CsSb2F7 (C2/c), electrons
functional: r2SCAN + SOC
absolute Seebeck coefficient S(T = 900 K) at doping level N = 1e+18 cm⁻³: -688 uV/K
absolute Seebeck coefficient S(T = 900 K) at doping level N = 1e+19 cm⁻³: -490 uV/K
absolute Seebeck coefficient S(T = 900 K) at doping level N = 1e+20 cm⁻³: -292 uV/K
absolute Seebeck coefficient S(T = 900 K) at doping level N = 1e+21 cm⁻³: -103 uV/K

NaHoSe<sub>2</sub> (#166), holes
functional: HSE06 hybrid DFT
absolute Seebeck coefficient S(T = 900 K) at doping level N = 1e+18 cm⁻³: 716 uV/K
absolute Seebeck coefficient S(T = 900 K) at doping level N = 1e+19 cm⁻³: 518 uV/K
absolute Seebeck coefficient S(T = 900 K) at doping level N = 1e+20 cm⁻³: 324 uV/K
absolute Seebeck coefficient S(T = 900 K) at doping level N = 1e+21 cm⁻³: 150 uV/K

Bi<sub>6</sub>O<sub>8</sub>S (#148), holes
functional: HSE06 + SOC
absolute Seebeck coefficient S(T = 900 K) at doping level N = 1e+18 cm⁻³: 790 uV/K
absolute Seebeck coefficient S(T = 900 K) at doping level N = 1e+19 cm⁻³: 592 uV/K
absolute Seebeck coefficient S(T = 900 K) at doping level N = 1e+20 cm⁻³: 394 uV/K
absolute Seebeck coefficient S(T = 900 K) at doping level N = 1e+21 cm⁻³: 196 uV/K

LaPdAs (#194), holes
functional: r2SCAN + SOC
remark: The undoped crystal's own electrons and holes change the coefficient by 10 μV/K or more up to 10²⁰ per cm³ at 300 K, up to 10²⁰ at 600 K and up to 10²⁰ at 900 K, and the second set's often at heavier doping and lower temperature too. Those values, of which some even have their sign reversed, hang on the overlap, and on giving electrons and holes the same relaxation time. r2SCAN can close a real gap. HSE06 gives these bands no gap
absolute Seebeck coefficient S(T = 900 K) at doping level N = 1e+18 cm⁻³: 7 uV/K
absolute Seebeck coefficient S(T = 900 K) at doping level N = 1e+20 cm⁻³: 16 uV/K
absolute Seebeck coefficient S(T = 900 K) at doping level N = 1e+21 cm⁻³: 43 uV/K

LiHgPO4 (P-421m), electrons
functional: HSE06 + SOC
absolute Seebeck coefficient S(T = 900 K) at doping level N = 1e+18 cm⁻³: -535 uV/K
absolute Seebeck coefficient S(T = 900 K) at doping level N = 1e+19 cm⁻³: -338 uV/K
absolute Seebeck coefficient S(T = 900 K) at doping level N = 1e+20 cm⁻³: -157 uV/K

Mg2ZnCrN4 (I-42m), holes
functional: r2SCAN + SOC
remark: The undoped crystal's own electrons and holes change the coefficient by 10 μV/K or more up to 10¹⁹ per cm³ at 900 K, and the second set's often at heavier doping and lower temperature too. Those values hang on the gap, and on giving electrons and holes the same relaxation time. r2SCAN usually makes a gap too narrow. HSE06 gives these bands a gap of 1.91 eV
absolute Seebeck coefficient S(T = 900 K) at doping level N = 1e+18 cm⁻³: 321 uV/K
absolute Seebeck coefficient S(T = 900 K) at doping level N = 1e+19 cm⁻³: 618 uV/K
absolute Seebeck coefficient S(T = 900 K) at doping level N = 1e+20 cm⁻³: 432 uV/K
absolute Seebeck coefficient S(T = 900 K) at doping level N = 1e+21 cm⁻³: 236 uV/K

RuSi4P4 (P1), electrons
functional: HSE06 + SOC
absolute Seebeck coefficient S(T = 900 K) at doping level N = 1e+18 cm⁻³: -696 uV/K
absolute Seebeck coefficient S(T = 900 K) at doping level N = 1e+19 cm⁻³: -498 uV/K
absolute Seebeck coefficient S(T = 900 K) at doping level N = 1e+20 cm⁻³: -307 uV/K
absolute Seebeck coefficient S(T = 900 K) at doping level N = 1e+21 cm⁻³: -148 uV/K

Ba<sub>2</sub>BiAlO<sub>6</sub> (#225), CB electrons
functional: r2SCAN + SOC
remark: The undoped crystal's own electrons and holes change the coefficient by 10 μV/K or more up to 10¹⁸ per cm³ at 600 K and up to 10¹⁹ at 900 K, and the second set's often at heavier doping and lower temperature too. Those values hang on the gap, and on giving electrons and holes the same relaxation time. r2SCAN usually makes a gap too narrow. HSE06 gives these bands a gap of 1.24 eV
absolute Seebeck coefficient S(T = 900 K) at doping level N = 1e+18 cm⁻³: -126 uV/K
absolute Seebeck coefficient S(T = 900 K) at doping level N = 1e+19 cm⁻³: -134 uV/K
absolute Seebeck coefficient S(T = 900 K) at doping level N = 1e+20 cm⁻³: -81 uV/K

Sr<sub>3</sub>Ga<sub>2</sub>P<sub>4</sub> (#15), holes
functional: HSE06 + SOC
absolute Seebeck coefficient S(T = 900 K) at doping level N = 1e+18 cm⁻³: 561 uV/K
absolute Seebeck coefficient S(T = 900 K) at doping level N = 1e+19 cm⁻³: 365 uV/K
absolute Seebeck coefficient S(T = 900 K) at doping level N = 1e+20 cm⁻³: 186 uV/K
absolute Seebeck coefficient S(T = 900 K) at doping level N = 1e+21 cm⁻³: 80 uV/K

pyroxene-type BiGaO<sub>3</sub>, holes
functional: HSE06 + SOC
absolute Seebeck coefficient S(T = 900 K) at doping level N = 1e+18 cm⁻³: 780 uV/K
absolute Seebeck coefficient S(T = 900 K) at doping level N = 1e+19 cm⁻³: 581 uV/K
absolute Seebeck coefficient S(T = 900 K) at doping level N = 1e+20 cm⁻³: 384 uV/K
absolute Seebeck coefficient S(T = 900 K) at doping level N = 1e+21 cm⁻³: 192 uV/K

Zr3WN6 (Cmc21), holes
functional: r2SCAN + SOC
absolute Seebeck coefficient S(T = 900 K) at doping level N = 1e+18 cm⁻³: 782 uV/K
absolute Seebeck coefficient S(T = 900 K) at doping level N = 1e+19 cm⁻³: 584 uV/K
absolute Seebeck coefficient S(T = 900 K) at doping level N = 1e+20 cm⁻³: 386 uV/K
absolute Seebeck coefficient S(T = 900 K) at doping level N = 1e+21 cm⁻³: 194 uV/K

Cs<sub>2</sub>Al<sub>2</sub>O(AsO<sub>4</sub>)<sub>2</sub> (#2), holes
functional: HSE06 + SOC
remark: The holes are so heavy that they may hop rather than move in bands, which the calculation assumes
absolute Seebeck coefficient S(T = 900 K) at doping level N = 1e+18 cm⁻³: 877 uV/K
absolute Seebeck coefficient S(T = 900 K) at doping level N = 1e+19 cm⁻³: 679 uV/K
absolute Seebeck coefficient S(T = 900 K) at doping level N = 1e+20 cm⁻³: 480 uV/K
absolute Seebeck coefficient S(T = 900 K) at doping level N = 1e+21 cm⁻³: 283 uV/K

BiAsSe<sub>3</sub> (#11), holes
functional: HSE06 + SOC
absolute Seebeck coefficient S(T = 900 K) at doping level N = 1e+18 cm⁻³: 50 uV/K
absolute Seebeck coefficient S(T = 900 K) at doping level N = 1e+19 cm⁻³: 157 uV/K
absolute Seebeck coefficient S(T = 900 K) at doping level N = 1e+20 cm⁻³: 215 uV/K
absolute Seebeck coefficient S(T = 900 K) at doping level N = 1e+21 cm⁻³: 96 uV/K

ordered In<sub>1.5</sub>Ga<sub>0.5</sub>O<sub>3</sub> (#148), holes
functional: r2SCAN + SOC
absolute Seebeck coefficient S(T = 900 K) at doping level N = 1e+18 cm⁻³: 854 uV/K
absolute Seebeck coefficient S(T = 900 K) at doping level N = 1e+19 cm⁻³: 656 uV/K
absolute Seebeck coefficient S(T = 900 K) at doping level N = 1e+20 cm⁻³: 457 uV/K
absolute Seebeck coefficient S(T = 900 K) at doping level N = 1e+21 cm⁻³: 259 uV/K

BiB2O4F (P32), holes
functional: HSE06 + SOC
absolute Seebeck coefficient S(T = 900 K) at doping level N = 1e+18 cm⁻³: 853 uV/K
absolute Seebeck coefficient S(T = 900 K) at doping level N = 1e+19 cm⁻³: 655 uV/K
absolute Seebeck coefficient S(T = 900 K) at doping level N = 1e+20 cm⁻³: 456 uV/K
absolute Seebeck coefficient S(T = 900 K) at doping level N = 1e+21 cm⁻³: 256 uV/K

C<sub>8</sub>H<sub>8</sub>BF<sub>2</sub>LiN<sub>2</sub>O<sub>4</sub> (#11), holes
functional: HSE06 + SOC
remark: The holes are so heavy that they may hop rather than move in bands, which the calculation assumes
absolute Seebeck coefficient S(T = 900 K) at doping level N = 1e+18 cm⁻³: 775 uV/K
absolute Seebeck coefficient S(T = 900 K) at doping level N = 1e+19 cm⁻³: 577 uV/K
absolute Seebeck coefficient S(T = 900 K) at doping level N = 1e+20 cm⁻³: 377 uV/K
absolute Seebeck coefficient S(T = 900 K) at doping level N = 1e+21 cm⁻³: 170 uV/K

Sc<sub>3</sub>O<sub>3</sub>(PO<sub>4</sub>) (#160), CB electrons
functional: r2SCAN + SOC
absolute Seebeck coefficient S(T = 900 K) at doping level N = 1e+18 cm⁻³: -817 uV/K
absolute Seebeck coefficient S(T = 900 K) at doping level N = 1e+19 cm⁻³: -619 uV/K
absolute Seebeck coefficient S(T = 900 K) at doping level N = 1e+20 cm⁻³: -420 uV/K
absolute Seebeck coefficient S(T = 900 K) at doping level N = 1e+21 cm⁻³: -218 uV/K

Sr<sub>2</sub>Cu<sub>2</sub>ZrS<sub>5</sub> (#12), CB electrons
functional: r2SCAN + SOC
remark: The undoped crystal's own electrons and holes change the coefficient by 10 μV/K or more up to 10¹⁹ per cm³ at 600 K and up to 10²⁰ at 900 K, and the second set's often at heavier doping and lower temperature too. Those values hang on the gap, and on giving electrons and holes the same relaxation time. r2SCAN usually makes a gap too narrow. HSE06 gives these bands a gap of 0.91 eV
absolute Seebeck coefficient S(T = 900 K) at doping level N = 1e+18 cm⁻³: -65 uV/K
absolute Seebeck coefficient S(T = 900 K) at doping level N = 1e+19 cm⁻³: -109 uV/K
absolute Seebeck coefficient S(T = 900 K) at doping level N = 1e+20 cm⁻³: -216 uV/K
absolute Seebeck coefficient S(T = 900 K) at doping level N = 1e+21 cm⁻³: -80 uV/K

Ba<sub>3</sub>Ge<sub>6</sub>O<sub>9</sub>N<sub>4</sub> (#143), CB electrons
functional: HSE06 + SOC
absolute Seebeck coefficient S(T = 900 K) at doping level N = 1e+18 cm⁻³: -519 uV/K
absolute Seebeck coefficient S(T = 900 K) at doping level N = 1e+19 cm⁻³: -323 uV/K
absolute Seebeck coefficient S(T = 900 K) at doping level N = 1e+20 cm⁻³: -144 uV/K

K2CuCl3 (Pnma), electrons
functional: HSE06 + SOC
absolute Seebeck coefficient S(T = 900 K) at doping level N = 1e+18 cm⁻³: -531 uV/K
absolute Seebeck coefficient S(T = 900 K) at doping level N = 1e+19 cm⁻³: -335 uV/K
absolute Seebeck coefficient S(T = 900 K) at doping level N = 1e+20 cm⁻³: -154 uV/K

C11H8Cl2N2OZn (C2/c), electrons
functional: HSE06 + SOC
remark: The electrons are so heavy that they may hop rather than move in bands, which the calculation assumes
absolute Seebeck coefficient S(T = 900 K) at doping level N = 1e+18 cm⁻³: -743 uV/K
absolute Seebeck coefficient S(T = 900 K) at doping level N = 1e+19 cm⁻³: -545 uV/K
absolute Seebeck coefficient S(T = 900 K) at doping level N = 1e+20 cm⁻³: -346 uV/K
absolute Seebeck coefficient S(T = 900 K) at doping level N = 1e+21 cm⁻³: -142 uV/K

YCuSnSeS<sub>2</sub> (#63), CB electrons
functional: r2SCAN + SOC
remark: The undoped crystal's own electrons and holes change the coefficient by 10 μV/K or more up to 10¹⁸ per cm³ at 900 K, and the second set's often at heavier doping and lower temperature too. Those values hang on the gap, and on giving electrons and holes the same relaxation time. r2SCAN usually makes a gap too narrow
absolute Seebeck coefficient S(T = 900 K) at doping level N = 1e+18 cm⁻³: -656 uV/K
absolute Seebeck coefficient S(T = 900 K) at doping level N = 1e+19 cm⁻³: -485 uV/K
absolute Seebeck coefficient S(T = 900 K) at doping level N = 1e+20 cm⁻³: -288 uV/K
absolute Seebeck coefficient S(T = 900 K) at doping level N = 1e+21 cm⁻³: -111 uV/K

LiY(BH4)4 (P-42m), holes
functional: HSE06 + SOC
absolute Seebeck coefficient S(T = 900 K) at doping level N = 1e+18 cm⁻³: 793 uV/K
absolute Seebeck coefficient S(T = 900 K) at doping level N = 1e+19 cm⁻³: 594 uV/K
absolute Seebeck coefficient S(T = 900 K) at doping level N = 1e+20 cm⁻³: 396 uV/K
absolute Seebeck coefficient S(T = 900 K) at doping level N = 1e+21 cm⁻³: 202 uV/K